First-principles data

Within HSE06, PbPdSi(P2O7)2 (P2_1/m) is found to have an electronic dielectric constant of 3.10, an index of refraction (n) of 1.76, a linear birefringence of 0.083, a reflectance R (hν < Eg) of 0.076 and an electronic polarisability of 24.7 Å³ per formula unit.
Sn3O4 (Pbam) was studied in HSE06 + SOC, where its S (undoped, 900 K) equals -307 uV/K.
Within rev-vdW-DF2, MgZn2N2 (P-3m1) is found to have a formation energy per atom of -0.28 eV atom⁻¹.
Sr2MnIr3Ge4 (P-4m2) was studied in r²SCAN, where its D(EF) with spin-orbit interaction equals 0.55 per eV per atom.
Cu2CdSnSe3Te (Cm) was studied in optB88-vdW, where its formation energy per atom equals -0.31 eV atom⁻¹.
Tl3YSn2Se6 (C2/m) was studied in r2SCAN+rVV10, where its closest Sn–Se contact distance equals 2.84 Å, its closest Y–Se contact distance equals 2.86 Å and its closest Tl–Se contact distance equals 3.25 Å.
Within r²SCAN, Ca7TaSi2N9 (P2_1/m) is found to have a C46 of 5.9 GPa.
Within r2SCAN and HSE06, MnSiN2 (Pna2_1) is found to have an electronic dielectric constant of 5.09, a lattice contribution to the permittivity ε_latt of 4.71, an index of refraction (n) of 2.26, a linear birefringence of 0.019, a reflectance R (hν < Eg) of 0.149 and an electronic polarisability of 5.90 Å³ per formula unit.
ScNiRhAl (F-43m) was studied in r²SCAN, where its n(Sc 3d) per atom summed over filled states equals 1.9, its DOS-weighted average of E − EF over occupied Sc 3d states equals -2.80 eV, its n(Ni 3d) per atom summed over filled states equals 8.9, its DOS-weighted average of E − EF over occupied Ni 3d states equals -2.13 eV, its n(Rh 4d) per atom summed over filled states equals 8.4 and its DOS-weighted average of E − EF over occupied Rh 4d states equals -3.07 eV.
RbGdS2 (R-3m) was studied in r2SCAN+rVV10, where its n(Rb 4p) per atom summed over filled states equals 6.0, its Rb 4p-band center vs. VBM (occupied states) equals -10.05 eV, its n(Gd 5d) per atom summed over filled states equals 1.8, its n(Gd 4f) per atom summed over filled states equals 7.1, its Gd 4f-band center vs. VBM (occupied states) equals -3.75 eV and its n(S 3p) per atom summed over filled states equals 4.9.
Within r²SCAN, Ta2Nb5Ni6 (R-3m) is found to have a shear modulus G of 94.4 GPa, a Young's modulus (Y) of 247 GPa, a negative ratio of transverse to axial strain of 0.31, a theoretical density of 10.5 g/cc, a bulk modulus of 217 GPa and an A^U of 0.13.
Within r2SCAN+rVV10, trigonal Si3N4(10-10)/cubic BN(110) is found to have a work per unit area to separate the interface into two free surfaces of 1.41 J m⁻², a minimum distance across the interface d_min of 1.49 Å and an interface dipole of 0.76 eV.
Within r²SCAN, amorphous Al0.6Si0.4O1.7 on monolayer MoTe2 (remark: a learned potential made the glass; this method failed its lab check) is found to have a mass density of the insulator of 2.423 g/cc and an ion-clamped dielectric constant of the insulator of 2.313.
Within r2SCAN+rVV10, LiZn3Se4(001) (I-42m) is found to have a surface energy σ of 0.36 J m⁻².
P42/mnm Ti2N(110) on P63/mmc Ru(10-10) was studied in r2SCAN+rVV10, where its work per unit area to separate the interface into two free surfaces equals 5.38 J m⁻², its minimum distance across the interface d_min equals 2.25 Å and its contact potential difference Φ(Ti2N) − Φ(Ru) equals -1.35 eV.
a bilayer with Mo0.5W0.5Te2 on top of PtSSe was studied in r2SCAN+rVV10, where its interfacial binding energy (Eb) equals 15.80 meV/Å², its interlayer separation equals 3.69 Å and its interface dipole equals -0.059 eV.
Within r²SCAN, Nb3BC3 (Imm2) is found to have an average volume per atom of 10.6 A^3/atom.
Within r²SCAN, Gd3CuSiS7 (P6_3) is found to have a maximum phonon frequency of 569 cm^-1, a maximum longitudinal phonon frequency at the Gamma point of 567 cm^-1, a ⟨ωph⟩ of 218 cm^-1, a Debye temperature from the mean phonon frequency of 419 K, a width of the largest phonon bandgap of 96 cm^-1 and a ZPVE of 40.6 meV per atom.
Within r2SCAN+rVV10, Fm-3m TiN(100) on Fm-3m MgSe(100) (remark: this method failed a lab check: work of separation) is found to have a work per unit area to separate the interface into two free surfaces of 0.583 J m⁻².
Y3Au4In7 (C2/m) was studied in r²SCAN, where its Fermi-level density of states equals 0.32 per eV per atom.
Within r2SCAN+rVV10, PbZnInCl5 (C2/c) is found to have an EFG Vzz (Pb) of -16.1 ×10²¹ V/m², an EFG asymmetry parameter η at the Pb site of 0.23, an EFG Vzz (Zn) of -1.33 ×10²¹ V/m², an EFG asymmetry parameter η at the Zn site of 0.60, a Zn quadrupolar coupling constant CQ (absolute value) of 3.91 MHz and a highest NQR transition frequency for Zn of 1.11 MHz.
AsCl3 (R-3) was studied in rev-vdW-DF2, where its theoretical min. direct gap equals 3.385 eV.
Within PET-OMat-S (machine-learned potential), Zr4NiPtGe2Si2 (Cm) is found to have a formation energy per atom of -0.93 eV atom⁻¹.
Within r2SCAN+rVV10, AgInTeSe(11-1) (Cc) is found to have a surface energy σ of 0.42 J m⁻².
Within r2SCAN+rVV10, C10H12CuN4O4 (P2_1/c) is found to have a C46 of 1.6 GPa.
Ba3Au3P2 (Cmcm) was studied in r2SCAN+rVV10, where its plasma energy ħω_p equals 1.62 eV, its square root of the mean-square Fermi velocity equals 2.97 ×10⁵ m/s, its ρ0λ product equals 60.4 ×10⁻¹⁶ Ω m², its ħω_p,min equals 0.72 eV, its ωp,max equals 2.58 eV and its resistivity × MFP along the best axis equals 25.7 ×10⁻¹⁶ Ω m².
GaCr4S8 (F-43m) was studied in HSE06, where its theoretical bandgap Eg for a single spin orientation equals 1.64 eV.
CsAgBaCl4 (P2_1/m) was studied in HSE06, where its theoretical band gap equals 4.71 eV.
Within r2SCAN+rVV10, Zr3O(10-11)/CaGeN2(001) (remark: this method failed a lab check: work of separation) is found to have a work per unit area to separate the interface into two free surfaces of 3.74 J m⁻².
C14H8Hg2I4S6 (P-1) (+1.5% biaxial strain in the (001) plane) was studied in HSE06+D3, where its theoretical min. direct gap equals 2.756 eV, its energy difference ΔE with respect to the unstrained lattice equals -0.030 meV per atom and its average in-plane normal stress (+ tensile, − compressive) equals 0.146 GPa.
Within r2SCAN+U, AgCoRhF6 (P312) is found to have an electron effective mass m* of 3.70 m₀.
Hf2ZrNi4As4 (Pm) (T = 600 K) was studied in r²SCAN, where its frequency at 50% cumulative lattice thermal conductivity equals 49 cm^-1 and its frequency at 90% cumulative lattice thermal conductivity equals 99 cm^-1.